Calculated properties

Task: estimate the DFT (r2SCAN) result for Al$_3$FeIr$_2$ (P4/mmm).
Answer: net moment 0.0 μB/atom

Task: estimate the DFT (r2SCAN) result for Pd$_5$Si$_2$Sr (Immm).
Answer: colour CIELAB (L*) 80, colour CIELAB (a*) -1, colour CIELAB (b*) 4 and colour CIELAB (C*) 4